With r2SCAN meta-GGA, we obtain for Si2B2O7 (P-31m, no. 162) a shear modulus of 144 GPa and a Young's modulus E of 361 GPa.